DFT results

r2SCAN gives RhAuAl2 in Cm a g(EF) of 0.30 per eV per atom.

r2SCAN gives Pd2Pt2Zn in Immm, No. 71 a g(EF) of 0.96 per eV per atom.

r2SCAN gives Ni5AlP2 in Immm, No. 71 a g(EF) of 0.57 per eV per atom.

r2SCAN predicts that La3Cu4As4O2 in I4/mmm, No. 139 has a g(EF) of 0.23 per eV per atom.

r2SCAN predicts that AuSe2 in P21/m, No. 11 has a g(EF) of 0.041 per eV per atom.

r2SCAN predicts that Zr3PdPt2Ga2Al in Amm2, No. 38 has a g(EF) of 0.23 per eV per atom.

r2SCAN gives CoPt5Zn4 in P4/mmm, No. 123 a g(EF) of 0.31 per eV per atom.

r2SCAN predicts that Sc7Sn3N2 in I4/mmm, No. 139 has a g(EF) of 0.52 per eV per atom.